Computed values

| compound | symmetry | system | functional | result |
|---|---|---|---|---|
| B1 InSe(001) surface | - | 11.6 Å thin film | r2SCAN | γ<sub>surf</sub> 0.23 J/m2 |
| LuYO3 | Pnma | - | HSE06 | calculated minimum direct band gap 6.11 eV; calculated band gap including spin-orbit coupling 6.08 eV; calculated minimum direct band gap with spin-orbit coupling 6.08 eV |